DFT results

Formula	Symmetry	Functional	Remark	Difference between the lowest direct and fundamental band gaps (E$_{dir}$ − E$_{g}$) in DD-r2SCANH [eV]
ErCuOS	No. 166	DD-r2SCANH	4f levels left out	0.06
AgCdAlTe$_{3}$	No. 8	DD-r2SCANH with spin-orbit coupling	-	0.00
Tl$_{2}$Ge$_{5}$S$_{6}$	No. 14	DD-r2SCANH with spin-orbit coupling	-	0.15
barium azide	No. 11	DD-r2SCANH with spin-orbit coupling	-	0.00
Ba2PaSb3	C2/m	DD-r2SCANH with spin-orbit coupling	-	0.10
BiInHf$_{2}$O$_{8}$	No. 3	DD-r2SCANH with spin-orbit coupling	-	0.00
Ba$_{4}$Lu$_{6}$O$_{13}$	No. 45	DD-r2SCANH with spin-orbit coupling	-	0.00